Computed values

* C24H16F4I2N2 (P-1), under uniaxial strain of +2.4% in the [010] direction: PET-OMat-S+D3(BJ) (machine-learned potential) (remark: doubtful: it relaxed to a cell whose proportions differ from the given one's by over 8%) total energy per atom referenced to zero strain -0.042 meV/atom, uniaxial stress σ (positive in tension) 0.107 GPa
* L12 TiPd3 (Pm-3m), under uniaxial strain of -3.6% in the [111] direction: MACE-MPA-0 (machine-learned potential) total energy per atom referenced to zero strain 18.61 meV/atom, uniaxial stress σ (positive in tension) -11.00 GPa
* SnS2 (Fd-3m), -3.6% uniaxial strain along [001]: CHGNet 0.3.0 (machine-learned potential) total energy per atom referenced to zero strain 1.554 meV/atom, uniaxial stress σ (positive in tension) -0.488 GPa
* GeSi3C3Sn (P3m1), -3% uniaxial strain along [0001]: r2SCAN (remark: doubtful) total energy per atom referenced to zero strain 14.19 meV/atom
* Cs2HgGeSe4 (I-42m), under uniaxial strain of -2.4% in the [110] direction: r²SCAN+rVV10+SOC total energy per atom referenced to zero strain 1.068 meV/atom, uniaxial stress σ (positive in tension) -0.449 GPa
* PbTe (P63/mmc), -1% uniaxial strain along [0001]: MACE-MPA-0 (machine-learned potential) total energy per atom referenced to zero strain 0.562 meV/atom, uniaxial stress σ (positive in tension) -0.503 GPa
* GaBN2 (P-4m2), -1% uniaxial strain along [110]: SCAN+rVV10 total energy per atom referenced to zero strain 0.929 meV/atom, uniaxial stress σ (positive in tension) -3.242 GPa
* rubidium thallium chloride (Rb3TlCl4) (I4/mmm), +1.5% equibiaxial strain in (100): PET-OMat-S (machine-learned potential) total energy per atom referenced to zero strain 1.831 meV/atom, avg. in-plane stress (+ = tension) 0.504 GPa
* SnGeSi8 (Imm2), +2% strain along the [001] axis, no transverse cell relaxation: GFN1-xTB (tight binding) total energy per atom referenced to zero strain 3.321 meV/atom, uniaxial stress σ (positive in tension) 2.275 GPa
* TlAlPo2 (I4/mcm), +1.5% equibiaxial strain in (001): PET-MAD-S 1.6 (machine-learned potential) total energy per atom referenced to zero strain 1.778 meV/atom, avg. in-plane stress (+ = tension) 0.554 GPa
* silver gallium selenide (AgGaSe2) (P-4m2), under uniaxial strain of +2.4% in the [110] direction: WC total energy per atom referenced to zero strain 1.240 meV/atom, uniaxial stress σ (positive in tension) 0.709 GPa
* Pd2CuSn4 intermetallic (R-3m), +3% (11-20) biaxial strain, out-of-plane dimension fixed: PET-MAD-S 1.6 (machine-learned potential) total energy per atom referenced to zero strain 20.34 meV/atom, avg. in-plane stress (+ = tension) 4.890 GPa
* Cu2GeS2Se (Imm2), +1% (001) biaxial strain, out-of-plane dimension fixed: MACE-MPA-0 (machine-learned potential) total energy per atom referenced to zero strain 1.638 meV/atom, avg. in-plane stress (+ = tension) 1.291 GPa
* C16H24Cl2N2O4 (P-1), +2% (001) biaxial strain, out-of-plane dimension fixed: rVV10 total energy per atom referenced to zero strain 0.767 meV/atom, avg. in-plane stress (+ = tension) 0.649 GPa
* Sc5Pt4Li (P4/mmm), -0.8% biaxial strain in the (001) plane: PET-OMAD-S (machine-learned potential) total energy per atom referenced to zero strain 0.949 meV/atom, avg. in-plane stress (+ = tension) -1.052 GPa
* monoclinic Y2O3, [100]–[010] shear strain: +3.38%: SOGGA total energy per atom referenced to zero strain 4.644 meV/atom, τ 3.283 GPa